Crystal  Space group  Case  Method  Remark  Result
ZrPdZnIn  No. 216  -  r2SCAN  -  mean Bader charge (Zr) 1.48 e; mean Bader charge (Pd) -1.19 e; mean Bader charge (Zn) -0.38 e; mean Bader charge (In) 0.09 e
CoCu3Sn6  P21/c  (001) surface, 18.2 Å film  LDA  -  work function 4.50 eV
Ba2B4Se13  P21/c  B vacancy, site 4e at 0.48 0.73 0.4  r2SCAN with HSE06 band edges  further charges may be stable  unpaired electrons (charge +1) 0.00; unpaired electrons (charge 0) 1; unpaired electrons (charge -1) 0.00; unpaired electrons (charge -2) 1
BaMg5Bi4  No. 164  interstitial bismuth, in the growth that favours it most  r2SCAN+rVV10 with HSE06 band edges  -  formation energy with Fermi level in mid gap 1.79 eV
alpha-terbium(III) sulfide  -  at 300 K  r2SCAN  -  cubic forces at classical thermal displacements percent of harmonic 15; four phonon percent of heat carrying phonons scattering 5; tunnelling percent of conductivity 6
orthorhombic Ag2SO4(011) on cubic ZnGa2O4(110)  -  -  r2SCAN+rVV10  -  work of separation 1.11 J/m²; shortest distance across 2.08 Å; interface dipole -0.312 eV
Ni2InGeO6  No. 1  -  r2SCAN+U  -  shear modulus 85.6 GPa; Young's modulus 225 GPa; Poisson ratio 0.31; density 6.53 g/cm³; hydrostatic bulk modulus 199 GPa; universal anisotropy index 0.22
La2GeI2  No. 164  -  r2SCAN + spin-orbit coupling  The undoped crystal's own electrons and holes change the coefficient by 10 μV/K or more up to 10¹⁹ per cm³ at 600 K and up to 10²⁰ at 900 K, and the second set's often at heavier doping and lower temperature too. Those values, of which some even have their sign reversed, hang on the gap, and on giving electrons and holes the same relaxation time. r2SCAN usually makes a gap too narrow. HSE06 gives these bands a gap of 0.55 eV  undoped conductivity over relaxation time (a, 300 K) 0.00049 ×10¹⁸ per Ω m s; undoped conductivity over relaxation time (a, 600 K) 0.20 ×10¹⁸ per Ω m s; undoped conductivity over relaxation time (a, 900 K) 1.8 ×10¹⁸ per Ω m s; undoped conductivity over relaxation time (c, 300 K) 0.00010 ×10¹⁸ per Ω m s; undoped conductivity over relaxation time (c, 600 K) 0.030 ×10¹⁸ per Ω m s; undoped conductivity over relaxation time (c, 900 K) 0.21 ×10¹⁸ per Ω m s
bismuth oxysulfide (Bi2O2S)  No. 58  -  HSE06 + spin-orbit coupling  -  undoped conductivity over relaxation time (900 K) 0.0043 ×10¹⁸ per Ω m s
MgNiP  Pnma  -  r2SCAN  -  volume 13.4 Å³ per atom
(H3O)2SiF6·2H2O  No. 14  -  HSE06  -  calculated least direct gap 8.79 eV; calculated band gap with spin-orbit coupling 8.78 eV
CeAuAsO  No. 129  -  HSE06  -  sizes of the largest moments within atomic spheres (Ce) 0.79 μB; sizes of the largest moments within atomic spheres (As) 0.13 μB